Crystal  Space group  Case  Method  Result
Mo3Ge0.25Ga0.75  Pm-3n  random alloy  r2SCAN  mean first-shell distance R for Mo–Ge pairs 2.76 Å; mean first-shell distance R for Mo–Ga pairs 2.76 Å
La1.25Gd0.75O3  Ia-3  random alloy  r2SCAN  mean first-shell distance R for La–O pairs 2.43 Å; mean first-shell distance R for Gd–O pairs 2.35 Å
Ni2.667Zn0.333V2O8  Cmce  random alloy  r2SCAN+U  mean first-shell distance R for Ni–O pairs 2.06 Å; mean first-shell distance R for Zn–O pairs 2.09 Å
Mn0.25Co0.75Pt3  Pm-3m  random alloy  r2SCAN  mean first-shell distance R for Mn–Pt pairs 2.76 Å; mean first-shell distance R for Co–Pt pairs 2.74 Å